Calculated properties

KNI (P2₁/c) / r2SCAN+rVV10 / unit cell volume (12 atoms): 476.5 Å³
Al₂GaBNP₃ (Amm2) / DFT-PBEsol / unit cell volume (Z = 2): 248.5 Å³
NdPt₅ (P6/mmm) / DFT (r2SCAN) (remark: doubtful: the cell isn't fully relaxed) / volume of the conventional unit cell: 109.2 Å³ / number of formula units Z: 1 / volume per atom: 18.20 Å³
CsHgPdF₅ (Imma) / DFT (r2SCAN) / unit cell volume: 590.1 Å³ / number of atoms in the cell: 32 / volume per atom: 18.44 Å³